r²SCAN predicts that Pt2BaAs2 (P21/m, monoclinic) has a resistivity–mean free path product along the worst axis of 51.8 ×10⁻¹⁶ Ω m².